DFT results

Task: estimate the GGA-PBEsol result for Cd2HgSSe2 in Cmc21.
Answer: bulk modulus B 54 GPa

Task: estimate the r2SCAN with HSE06 band edges result for S-site F (FS) in Cd3BeS4 in I-42m (in the growth limit that most favours this defect) (remark: further charges may be stable).
Answer: defect formation enthalpy with the Fermi energy at midgap 1.21 eV

Task: estimate the r2SCAN with HSE06's opening result for amorphous SiO2/largely crystalline HfO2 with an oxide layer of 50% Li and 50% Ti (remark: a learned potential made the glass).
Answer: calculated slab band gap 4.267 eV

Q: What does r2SCAN+rVV10 give for Ca5N3 in C2/m (remark: the magnetic order is undecided)?
A: The net magnetization is 0.04 μB per atom.